Compound	Symmetry	System	Theory	Remark	Result	experiment
Cu$_{6}$InO$_{8}$	Fm$\bar{3}$m	-	r2SCAN meta-GGA	-	molar heat capacity at constant volume at 50 K 39 J/(mol K); molar heat capacity at constant volume at 100 K 114 J/(mol K); molar heat capacity at constant volume at 200 K 230 J/(mol K); molar heat capacity at constant volume at 298 K 291 J/(mol K); molar heat capacity at constant volume at 600 K 350 J/(mol K); molar heat capacity at constant volume at 1000 K 364 J/(mol K)	-
LaZnAl	Imm2	-	r2SCAN meta-GGA	-	distance to the convex hull 3 meV atom⁻¹; cohesive energy of the solid 3.48 eV atom⁻¹; Fermi-level density of states 0.33 per eV per atom; bare Sommerfeld coefficient 2.34 mJ/(mol K²); mass density 5.57 g/cm^3	-
Al2HF5	C2	-	DFT (PBEsol)	-	coefficient of linear expansion at room temperature averaged over the three principal axes 20.80 ppm/K; average Grüneisen parameter at room temperature 0.718; isobaric heat capacity at room temperature 140.00 J/(mol K); entropy at 298.15 K 126.48 J/(mol K)	-
melt-quenched amorphous B$_{14}$Co$_{13}$Fe$_{63}$Ti$_{10}$	-	-	r2SCAN meta-GGA	a learned potential made the glass	S$_{vib}$ at room temperature 3.20 k_B per atom; ZPVE 44.5 meV atom⁻¹	-
Mg$_{4}$Ag	I4/mmm	-	r2SCAN meta-GGA	-	distance to the convex hull 34 meV atom⁻¹; cohesive energy of the solid 2.02 eV atom⁻¹; Fermi-level density of states 0.31 per eV per atom; bare Sommerfeld coefficient 3.65 mJ/(mol K²); mass density 3.30 g/cm^3	-
MgCdO2	R-3m	-	r2SCAN meta-GGA	-	molar heat capacity at constant volume at 50 K 11.2 J/(mol K); molar heat capacity at constant volume at 100 K 33.6 J/(mol K); molar heat capacity at constant volume at 200 K 67.6 J/(mol K); molar heat capacity at constant volume at 298 K 82.4 J/(mol K); molar heat capacity at constant volume at 600 K 94.8 J/(mol K); molar heat capacity at constant volume at 1000 K 98.0 J/(mol K)	-
YSc$_{5}$Al$_{6}$	Immm	-	r2SCAN meta-GGA	-	distance to the convex hull 27 meV atom⁻¹; cohesive energy of the solid 4.27 eV atom⁻¹; Fermi-level density of states 0.35 per eV per atom; bare Sommerfeld coefficient 10.0 mJ/(mol K²); mass density 3.32 g/cm^3	-
AlHTe	P2$_{1}$/c	-	PET-MAD, harmonic, on a structure that the potential relaxed and DFT didn't	-	upper-to-lower edge frequency ratio of the lowest phonon band gap (machine-learning potential, 1 if no gap) 1.44; zero-point energy from a machine-learned potential 88.2 meV atom⁻¹; MLIP vibrational entropy S$_{vib}$ at 298 K 72.9 J/(mol K)	-
Pt$_{11}$Ga$_{5}$	P2/m	-	r2SCAN meta-GGA	-	distance to the convex hull 10 meV atom⁻¹; cohesive energy of the solid 5.33 eV atom⁻¹; Fermi-level density of states 0.39 per eV per atom; bare Sommerfeld coefficient 14.6 mJ/(mol K²); mass density 17.36 g/cm^3; energy of formation including the spin-orbit interaction -0.508 eV atom⁻¹	-
tetragonal HfNbO4	I41md, tetragonal	-	r2SCAN meta-GGA	-	S$_{vib}$ at 50 K 10.2 J/(mol K); S$_{vib}$ at 100 K 33.6 J/(mol K); S$_{vib}$ at 200 K 84.6 J/(mol K); S$_{vib}$ at 298 K 127.2 J/(mol K); S$_{vib}$ at 600 K 219.0 J/(mol K); S$_{vib}$ at 1000 K 292.2 J/(mol K)	-
MnIrZn$_{2}$	P4/mmm	-	r2SCAN meta-GGA	-	distance to the convex hull 33 meV atom⁻¹; cohesive energy of the solid 3.61 eV atom⁻¹; Fermi-level density of states 0.43 per eV per atom; bare Sommerfeld coefficient 4.04 mJ/(mol K²); mass density 11.38 g/cm^3; energy of formation including the spin-orbit interaction -0.275 eV atom⁻¹	-
amorphous Zr88Y12 oxide	-	-	r2SCAN+rVV10	a learned potential made the glass	S$_{vib}$ at room temperature 2.27 k_B per atom; ZPVE 67.4 meV atom⁻¹	-
U2(C2O4)F6·2H2O	C2/c	-	r2SCAN+U	-	S$_{vib}$ at 50 K 28 J/(mol K); S$_{vib}$ at 100 K 98 J/(mol K); S$_{vib}$ at 200 K 246 J/(mol K); S$_{vib}$ at 298 K 366 J/(mol K); S$_{vib}$ at 600 K 624 J/(mol K); S$_{vib}$ at 1000 K 842 J/(mol K)	-
Sc$_{2}$TiTaN$_{4}$	P2/m	-	r2SCAN meta-GGA	-	distance to the convex hull 60 meV atom⁻¹; cohesive energy of the solid 6.89 eV atom⁻¹; Fermi-level density of states 0.34 per eV per atom; bare Sommerfeld coefficient 6.48 mJ/(mol K²); mass density 7.35 g/cm^3; energy of formation including the spin-orbit interaction -1.905 eV atom⁻¹	-
Ca$_{2}$MgFeO$_{6}$	C2/m	-	r2SCAN+U	-	distance to the convex hull 109 meV atom⁻¹; Fermi-level density of states 0.41 per eV per atom; bare Sommerfeld coefficient 9.5 mJ/(mol K²); mass density 3.92 g/cm^3	-
hafnium tetrafluoride (HfF4)	P2$_{1}$/c	-	r2SCAN meta-GGA	-	molar heat capacity at constant volume at 50 K 14.5 J/(mol K); molar heat capacity at constant volume at 100 K 44.0 J/(mol K); molar heat capacity at constant volume at 200 K 84.5 J/(mol K); molar heat capacity at constant volume at 298 K 102.5 J/(mol K); molar heat capacity at constant volume at 600 K 118.0 J/(mol K); molar heat capacity at constant volume at 1000 K 122.5 J/(mol K)	HfF4 (C2/c): heat capacity 100.4 J/(mol K) (298.15 K)
melt-quenched amorphous Fe$_{0.4}$Ni$_{0.4}$B$_{0.2}$	-	-	r2SCAN meta-GGA	a learned potential made the glass	S$_{vib}$ at room temperature 3.09 k_B per atom; ZPVE 47.7 meV atom⁻¹	-
YRhNiIn	Imm2	-	PBEsol+DMFT	-	linear specific heat coefficient γ 9.500 mJ/(mol K²)	-
TiIrSi	Pnma	+0.5% uniaxial strain along [001]	PBEsol+DMFT	-	linear specific heat coefficient γ 6.819 mJ/(mol K²)	-
V$_{5}$Cu$_{4}$Si$_{4}$	I4/m	-	r2SCAN meta-GGA	-	distance to the convex hull 58 meV atom⁻¹; cohesive energy of the solid 4.79 eV atom⁻¹; Fermi-level density of states 0.43 per eV per atom; bare Sommerfeld coefficient 13.1 mJ/(mol K²); mass density 6.30 g/cm^3	-
Sc$_{2}$AsSe	P4/mmm	-	r2SCAN meta-GGA	-	distance to the convex hull 18 meV atom⁻¹; cohesive energy of the solid 5.11 eV atom⁻¹; Fermi-level density of states 0.38 per eV per atom; bare Sommerfeld coefficient 3.60 mJ/(mol K²); mass density 4.97 g/cm^3	-
Ca$_{2}$MgZn	P4/mmm	-	r2SCAN meta-GGA	-	distance to the convex hull 62 meV atom⁻¹; cohesive energy of the solid 1.95 eV atom⁻¹; Fermi-level density of states 0.69 per eV per atom; bare Sommerfeld coefficient 6.52 mJ/(mol K²); mass density 2.54 g/cm^3	-
HfRuGa5	P4/mmm	-	r2SCAN meta-GGA	-	distance to the convex hull 45 meV atom⁻¹; cohesive energy of the solid 4.23 eV atom⁻¹; Fermi-level density of states 0.36 per eV per atom; bare Sommerfeld coefficient 5.95 mJ/(mol K²); mass density 8.93 g/cm^3; energy of formation including the spin-orbit interaction -0.395 eV atom⁻¹	-
LaCuAl$_{6}$	P4/mmm	-	r2SCAN meta-GGA	-	distance to the convex hull 10 meV atom⁻¹; cohesive energy of the solid 3.99 eV atom⁻¹; Fermi-level density of states 0.25 per eV per atom; bare Sommerfeld coefficient 4.64 mJ/(mol K²); mass density 3.94 g/cm^3	-